r2SCAN meta-GGA predicts that FeTh$_{2}$Se$_{5}$ (C2/c) has an elastic constant C$_{11}$ of 120 GPa, an elastic constant C$_{12}$ of 53.0 GPa, an elastic constant C$_{13}$ of 58.6 GPa, an elastic constant C$_{22}$ of 86.8 GPa, an elastic constant C$_{23}$ of 69.4 GPa and an elastic constant C$_{33}$ of 120 GPa.
r2SCAN meta-GGA predicts that CsRbHg$_{2}$F$_{8}$ (I$\bar{4}$) has an absolute local spin moment on Hg including SOC of 0.33 Bohr magnetons and an absolute local spin moment on F including SOC of 0.16 Bohr magnetons.
r2SCAN meta-GGA predicts that ScZrPd$_{2}$ (P4/mmm) has a wavelength of the reflectance dip of 440 nm and a reflectance at the dip of 24 %.
r2SCAN+U gives TlCr(SO$_{4}$)$_{2}$ (C2/m) a hole effective mass along a of 3.7 mₑ and a m*$_{h}$,b of 5.2 mₑ.
r2SCAN meta-GGA gives YScPdAu (Amm2) an absorption cross section per particle volume (C$_{abs}$/V) for a small sphere immersed in water, 400 to 700 nm of 25 μm²/μm³ and an absorption cross section per particle volume (C$_{abs}$/V) for a small sphere immersed in water, 700 to 1350 nm of 6.8 μm²/μm³.
r2SCAN meta-GGA gives Gd3(BO3)2F3 (C2/c) an elastic constant C$_{11}$ of 176 GPa, an elastic constant C$_{12}$ of 91.3 GPa, an elastic constant C$_{13}$ of 96.4 GPa, an elastic constant C$_{22}$ of 208 GPa, an elastic constant C$_{23}$ of 120 GPa and an elastic constant C$_{33}$ of 262 GPa.
r2SCAN meta-GGA gives Sc$_{2}$SSe$_{2}$ (Immm) (remark: without LO-TO splitting) a highest optical phonon frequency at Γ of 296 1/cm.
r2SCAN with HSE06 band edges predicts that H in an interstitial position in CaGa$_{2}$Se$_{4}$ (Fddd) (defect formation energy minimized over growth conditions) has a defect formation energy at the valence band maximum (q = +1) of 0.39 eV and a defect formation energy at the valence band maximum (q = -1) of 4.02 eV.
r2SCAN meta-GGA gives LiAl(SeO$_{4}$)$_{2}$ (C2/m) an E_above_hull of 10 meV/atom, a cohesive energy E$_{c}$ of 4.20 eV/atom and a theoretical density of 3.83 g cm⁻³.
r2SCAN meta-GGA predicts that the (100) surface plane of ScRuPdGa (F$\bar{4}$3m) (terminated by a half-occupied layer of RuPd over ScGa) has a shift of the outer Ru atoms toward the vacuum, relative to the slab midplane of -0.28 Å and a shift of the outer Pd atoms toward the vacuum, relative to the slab midplane of -0.23 Å.
HSE06 hybrid DFT predicts that Na2SnSTe2 (P3m1) (on the lattice of Ag2SnSTe2) has a wavenumber of the lowest-lying optical phonon at the Brillouin zone centre (negative if imaginary) of 58.67 1/cm.
r2SCAN+rVV10 shifted to the HSE06 gap predicts that Ca$_{2}$(O$_{2}$)Cl$_{2}$ (C2/m) has a refractive index (589 nm, 31° from c) of 1.65, a refractive index at 589 nm for light polarized at 35° to a of 1.69 and a RI at 589 nm (along b) of 1.77.